With r²SCAN+D3(BJ), we obtain for monoclinic Ga₄TeSe₂S [Pm] a unit cell volume of 203.8 Å³ and a number of formula units Z of 1.
Calculations on Ag4CdGe2S7 [Cc] with r²SCANh yield a volume of the unit cell of 1269 Å³, a number of atoms in the cell of 56 and a volume per atom of 22.66 Å³.
Calculations on tetragonal Cd₂HgZnTe₄ [P-4m2] with DFT (LDA) yield a conventional cell volume of 253.2 Å³ and a number of atoms in the cell of 8.
With DFT-PBEsol, we obtain for monoclinic Au₃Cd₂ [C2/m] a unit cell volume of 179.2 Å³ and a number of formula units Z of 2.
Calculations on trigonal cesium tellurite [P-3] with DFT-r2SCAN yield a unit-cell volume (12 atoms) of 319.8 Å³.
With MACE-MPA-0 (machine-learned potential), we obtain for Nb4GaO8 [F-43m] a unit cell volume (52 atoms) of 644.0 Å³.
With DFT-PBE, we obtain for InGaAl2N4 [Pm] a unit cell volume (8 atoms) of 97.15 Å³ and a volume per atom of 12.14 Å³.
With DFT-HSE06, we obtain for monoclinic TiNb₃B₄ [Cm] a unit cell volume (Z = 2) of 176.8 Å³.
With DFT-r2SCAN, we obtain for tetragonal titanium orthosilicate [P4₁22] a cell volume of 487.5 Å³ and a number of atoms in the cell of 24.
With BLYP, we obtain for monoclinic osmium digermanide [C2/m] a conventional cell volume (Z = 4) of 205.4 Å³ and a volume per atom of 17.12 Å³.
With DFT-r2SCAN, we obtain for trigonal IrTeBr [P3m1] a conventional cell volume (3 atoms) of 82.29 Å³.
Calculations on cubic mercury ferrite [Fd-3m] with r²SCAN+U yield a volume of the unit cell of 683.8 Å³ and a number of formula units Z of 8.
Calculations on trigonal Bi₂Sn₂Se₅ [P-3m1] with r²SCAN+rVV10 yield a unit-cell volume of 252.9 Å³ and a number of formula units Z of 1.
Calculations on Al2VBr8 [C2/m] with r²SCAN+U+rVV10 yield a unit cell volume (Z = 2) of 665.1 Å³.
With r²SCAN+rVV10, we obtain for Tl2Au4Se3 [Pmmn] a conventional cell volume (Z = 2) of 450.2 Å³.
With CHGNet 0.3.0 (machine-learned potential), we obtain for tetragonal SrNi₂Ge₂ [I4/mmm] a volume of the conventional unit cell of 177.8 Å³, a number of formula units Z of 2 and a volume per atom of 17.78 Å³.